Calculated properties

| Crystal | Space group | Theory | Result |
|---|---|---|---|
| tetragonal SrHfPt | P4/nmm | HSE06 | cell volume (Z = 2) 165.1 Å³ |
| trigonal Fe2Sn | P-3m1 | PBEsol | conventional cell volume (6 atoms) 82.06 Å³; volume per atom 13.68 Å³ |
| orthorhombic Pb2ZrTiO6 | Amm2 | PBE | cell volume 282.8 Å³; number of atoms in the cell 20 |
| monoclinic Y3Pt4Ge6 | P2_1/m | r2SCAN | conventional cell volume 494.5 Å³; number of formula units Z 2 |
| hexagonal U2Al | P6/mmm | r2SCAN | unit cell volume 54.99 Å³; number of formula units Z 1; volume per atom 18.33 Å³ |
| cubic MnGa | Pm-3m | MS-PBEl | unit-cell volume (Z = 1) 28.29 Å³ |
| MgRuPd2 | P4/mmm | r2SCAN | unit-cell volume (Z = 1) 59.28 Å³; volume per atom 14.82 Å³ |
| hexagonal BaSr3O4 | P6_3/mmc | PBEsol | conventional cell volume 280.5 Å³; number of formula units Z 2; volume per atom 17.53 Å³ |
| orthorhombic Nb3C4 | Immm | PBEsol | unit cell volume (Z = 2) 142.2 Å³; volume per atom 10.16 Å³ |
| rhombohedral NaInS2 | R3m | PET-OMat-S (machine-learned potential) | unit-cell volume (hexagonal axes, 12 atoms) 263.4 Å³; volume per atom 21.95 Å³ |
| monoclinic Li2GeSe2S | Cc | PET-MAD-S 1.6 (machine-learned potential) | cell volume V 538.7 Å³; number of formula units Z 4 |
| PtSnTe | Pca21 | HSE06 | unit cell volume (Z = 4) 275.5 Å³ |